Calculated properties

compound, symmetry, system, theory, remark, result
CsCu2ICl2, "P21/m, #11", -, HSE06 hybrid DFT, -, electronic part of the relative permittivity (εel) 3.44; real part of the refractive index 1.85; birefringence δ 0.077; sub-bandgap reflectance 0.089; electronic polarizability αe 17.6 Å³ per formula unit
SrMoS4, "I41/amd, #141", +3% biaxial strain in the (001) plane, vdW-DF-cx, -, reciprocal of the direction-averaged inverse hole effective mass 2.070 m_e
Ba2FeIr3O12, "R-3m, #166", -, r2SCAN meta-GGA, -, electron occupation of the 5p subshell per barium atom 5.9; centre of gravity of the occupied Ba 5p states with respect to the Fermi energy -12.51 eV; electron occupation of the 3d subshell per iron atom 5.7; centre of gravity of the occupied Fe 3d states with respect to the Fermi energy -4.92 eV; electron occupation of the 5d subshell per iridium atom 6.3; centre of gravity of the occupied Ir 5d states with respect to the Fermi energy -4.43 eV
LaCu, "Pnma, #62", -, r2SCAN meta-GGA, -, calculated bandgap 0.00 eV
YSc2O4, Cmcm, -, r2SCAN meta-GGA, -, average Bader volume per Y atom 12.4 Å³; average Bader volume per Sc atom 8.9 Å³; average Bader volume per O atom 13.2 Å³
Rb4RuO4, C2/m, -, r2SCAN meta-GGA, -, incompressibility 31 GPa
MoRu2Ni2, "I4mm, #107", +3% shear strain between [001] and [110], r2SCAN meta-GGA, without LO-TO splitting, highest-frequency Γ mode without LO–TO splitting 253 cm-1
Pd8Au2AlIn, P-1, -, r2SCAN meta-GGA, -, electronic density of states near the Fermi level (within about 0.4 eV) 0.528 states/eV per atom; maximum phonon frequency at Γ (simulation cell) 211.6 cm-1; ΔE_mix vs. C2/m Pd4AuIn and C2/m Pd4AuAl 4.566 meV per atom
ErAgS2, "I41md, #109", electrons, HSE06 hybrid DFT, -, (S²σ/τ)_max at T = 300 K subject to abs(S) ≥ 100 μV/K 2.1 ×10¹⁰ W/(m K² s); (S²σ/τ)_max at T = 600 K subject to abs(S) ≥ 100 μV/K 5.9 ×10¹⁰ W/(m K² s)
Ag3SbO4, "P4122, #91", -, r²SCAN shifted to the HSE06 gap, -, long-wavelength refractive index 2.32; electronic part of the relative permittivity (εel) 5.38; n(589 nm) 2.59; Δn (long-wavelength limit) 0.011; birefringence (λ = 589 nm) 0.123; photon energy hν at the 1 per micron onset of direct absorption 1.58 eV
NpS2, "P-3m1, #164", -, r²SCAN+rVV10, -, cell volume per atom 27.2 Å^3/atom
Sr2MgPt2Al, "Ibam, #72", -, r2SCAN meta-GGA, -, cell volume per atom 24.0 Å^3/atom
Hf3FeGa3Ge2, "P-62m, #189", -, r2SCAN meta-GGA, -, Hf 5d projected DOS at the Fermi level (states/eV per Hf atom) 0.77; Fe 3d projected DOS at the Fermi level (states/eV per Fe atom) 0.95; Ga 4s projected DOS at the Fermi level (states/eV per Ga atom) 0.031; Ga 4p projected DOS at the Fermi level (states/eV per Ga atom) 0.15; Ge 4s projected DOS at the Fermi level (states/eV per Ge atom) 0.016; Ge 4p projected DOS at the Fermi level (states/eV per Ge atom) 0.12
Hf2CoN2, I4/mmm, "(001) surface, 11.6 Å film", PBEsol+DMFT, -, largest persistent d-electron local moment in the paramagnet 0.436 μB; instantaneous d-shell moment (maximum over sites) 1.426 μB; ratio of the quasiparticle effective mass to the band mass 1.776
LaAuGe, P63mc, -, r2SCAN meta-GGA, -, one-dimensional rms displacement of La atoms at 0 K 0.037 Å; one-dimensional rms displacement of Au atoms at 0 K 0.035 Å; one-dimensional rms displacement of Ge atoms at 0 K 0.044 Å
BaGdCl5, "C2/c, #15", -, HSE06 hybrid DFT, -, electronic part of the relative permittivity (εel) 3.39; real part of the refractive index 1.84; birefringence δ 0.034; sub-bandgap reflectance 0.087; electronic polarizability αe 18.9 Å³ per formula unit
Ag3Co(CN)6(0001) slab, "P-31m, #162", a half layer of Ag termination above 3 N, r2SCAN meta-GGA, -, surface energy γ 0.37 J m⁻²
La3AsO6, "Cmc21, #36", -, r2SCAN meta-GGA, has imaginary modes, electronic part of the relative permittivity (εel) 4.03; real part of the refractive index 2.01; birefringence δ 0.042; sub-bandgap reflectance 0.112; electronic polarizability αe 20.4 Å³ per formula unit; highest polar longitudinal optical phonon frequency 698 cm-1
Pb2CdSn3Te6, "C2/m, #12", -, GGA-PBEsol, -, wavenumber of the lowest-lying optical phonon at the Brillouin zone centre (negative if imaginary) 20.77 cm-1
La2BiTe, "Cmme, #67", +1.5% biaxial strain in the (001) plane, GGA-PBEsol, -, cell volume per atom 34.6 Å^3/atom
Fe14GaAl, "Cmmm, #65", -, r2SCAN meta-GGA, -, μ_Ga -0.12 μB; μ_Al -0.15 μB
tetragonal MgSiAs2(001) with a cubic TiN(100) overlayer, -, -, r²SCAN+rVV10, this method failed a lab check: work of separation, interfacial work of separation 0.991 J m⁻²
Mg4B6O12S, I-43m, -, r²SCAN + SOC, -, valence-band spin-orbit splitting ΔSO 0.037 eV; valence-band spin splitting Δv 0.00 meV; conduction band spin-splitting energy 0.00 meV
Cu4CdHgI8, "Amm2, #38", -, DFT-LDA, -, effective mass of electrons 0.21 m_e